Compound & Symmetry & Functional & Remark & Result \\
\hline
AgAuBr$_3$Cl & Cc, No. 9 & r2SCAN+rVV10 & - & cell volume (Z = 4) 641.0 Å³; volume per atom 26.71 Å³ \\
CdI2-type nickel dioxide & - & rVV10 & doubtful: it relaxed to a cell whose proportions differ from the given one's by over 8% & unit cell volume (3 atoms) 29.91 Å³; volume per atom 9.970 Å³ \\
Ba$_2$Cs$_2$SnTe & P2$_1$/m, No. 11 & r2SCAN & - & cell volume V 587.4 Å³; number of atoms in the cell 12 \\
vanadium (V) & Im$\bar{3}$m, No. 229 & LDA & - & unit cell volume 25.31 Å³; number of atoms in the cell 2; volume per atom 12.66 Å³ \\
C$_2$Hf$_5$N$_4$Nb & P$\bar{3}$m1, No. 164 & PBEsol & - & cell volume V (Z = 1) 137.1 Å³; volume per atom 11.42 Å³ \\
Cl$_6$Fe$_2$Rb & Fm$\bar{3}$m, No. 225 & r2SCAN+U+rVV10 & - & unit cell volume 912.2 Å³; number of formula units Z 4; volume per atom 25.34 Å³ \\
indium phosphide (InP) & - & r2SCAN & - & volume of the unit cell 206.2 Å³; number of formula units Z 4; volume per atom 25.77 Å³ \\
Ag$_2$Ga$_2$Se$_3$Te & Fmm2, No. 42 & MACE-MPA-0 (machine-learned potential) & - & cell volume V 868.2 Å³; number of atoms in the cell 32 \\
B$_2$Ni$_2$Y & C2/c, No. 15 & PBEsol & - & volume of the conventional unit cell (20 atoms) 236.3 Å³; volume per atom 11.81 Å³ \\
AuMg$_4$Sn & I422, No. 97 & PBEsol & - & volume of the conventional unit cell 261.9 Å³; number of formula units Z 2 \\
rock-salt NbC & Fm-3m & PBE & - & volume of the unit cell (Z = 4) 90.22 Å³ \\
Ag$_3$F$_3$NiTe & P6$_3$22, No. 182 & PBE & - & conventional cell volume (16 atoms) 298.4 Å³ \\
Ba$_4$CuIrZn$_2$ & P$\bar{6}$m2, No. 187 & PBEsol & - & volume of the unit cell 280.4 Å³; number of atoms in the cell 8 \\
Co$_3$Ir$_2$Mn$_3$Zr$_2$ & I$\bar{4}$, No. 82 & r2SCAN & - & unit cell volume 583.2 Å³; number of atoms in the cell 40; volume per atom 14.58 Å³ \\
BaS$_5$Sr$_4$ & I4/mmm, No. 139 & WC & - & cell volume 559.7 Å³; number of formula units Z 2 \\
InMn & P6/mmm, No. 191 & r2SCAN & - & unit cell volume (Z = 3) 127.9 Å³ \\